{"compound": "W7Nb", "space_group": "C2/m", "method": "RPBE", "unit cell volume [Å³]": 262.1, "number of atoms in the cell": 16}
{"compound": "InGaAlAs3", "space_group": "P3m1", "method": "r2SCAN meta-GGA", "volume of the unit cell [Å³]": 147.8, "number of formula units Z": 1}